DFT results

Calculations on BaAl2S4 (Cccm) with r2SCAN+rVV10 yield a frequency-pressure slope of the highest phonon mode of 6.6 cm-1/GPa, a mode Grüneisen parameter γ of the highest optical phonon of 0.48, a minimum phonon Gruneisen parameter with a low-frequency cutoff of 50 cm-1 of 0.12 and a bulk modulus B of 38 GPa. With r²SCAN, we obtain for N5Y6 (C2/m) a frequency-pressure slope of the highest phonon mode of 4.2 cm-1/GPa, a mode Grüneisen parameter γ of the highest optical phonon of 1.14, a minimum phonon Gruneisen parameter with a low-frequency cutoff of 50 cm-1 of 1.06 and a bulk modulus B of 138 GPa. With r²SCAN, we obtain for BiCa2O6Sc (P21/c) a frequency-pressure slope of the highest phonon mode of 5.5 cm-1/GPa, a mode Grüneisen parameter γ of the highest optical phonon of 1.18, a minimum phonon Gruneisen parameter with a low-frequency cutoff of 50 cm-1 of 0.5 and a bulk modulus B of 145 GPa. With r²SCAN, we obtain for LaPdSn2 (Cmcm) a frequency-pressure slope of the highest phonon mode of 4.2 cm-1/GPa, a mode Grüneisen parameter γ of the highest optical phonon of 1.61, a minimum phonon Gruneisen parameter with a low-frequency cutoff of 50 cm-1 of 1.1 and a bulk modulus B of 78 GPa. With r²SCAN, we obtain for AgF6ScZn (P-31c) a frequency-pressure slope of the highest phonon mode of 4.5 cm-1/GPa, a mode Grüneisen parameter γ of the highest optical phonon of 0.35, a minimum phonon Gruneisen parameter with a low-frequency cutoff of 50 cm-1 of -3.6 and a bulk modulus B of 43 GPa. Calculations on kilchoanite (Ca3O7Si2) with r²SCAN yield a frequency-pressure slope of the highest phonon mode of 5.3 cm-1/GPa, a mode Grüneisen parameter γ of the highest optical phonon of 0.46, a minimum phonon Gruneisen parameter with a low-frequency cutoff of 50 cm-1 of -1.9 and a bulk modulus B of 91 GPa. Calculations on BaMgO2 (P4/nmm) with r²SCAN yield a frequency-pressure slope of the highest phonon mode of 7.9 cm-1/GPa, a mode Grüneisen parameter γ of the highest optical phonon of 1.43, a minimum phonon Gruneisen parameter with a low-frequency cutoff of 50 cm-1 of 0.7 and a bulk modulus B of 99 GPa. Calculations on MoRu3 (Pmm2) with r²SCAN yield a frequency-pressure slope of the highest phonon mode of 1.9 cm-1/GPa, a mode Grüneisen parameter γ of the highest optical phonon of 2.60, a minimum phonon Gruneisen parameter with a low-frequency cutoff of 50 cm-1 of 1.4 and a bulk modulus B of 316 GPa. Calculations on As2O6Pd (P-31m) with r²SCAN yield a frequency-pressure slope of the highest phonon mode of 4.2 cm-1/GPa, a mode Grüneisen parameter γ of the highest optical phonon of 0.87, a minimum phonon Gruneisen parameter with a low-frequency cutoff of 50 cm-1 of 0.31 and a bulk modulus B of 154 GPa. With r2SCAN+U, we obtain for Sr3ScCrO6 (R-3c) a frequency-pressure slope of the highest phonon mode of 4.5 cm-1/GPa, a mode Grüneisen parameter γ of the highest optical phonon of 0.88, a minimum phonon Gruneisen parameter with a low-frequency cutoff of 50 cm-1 of 0.47 and a bulk modulus B of 122 GPa.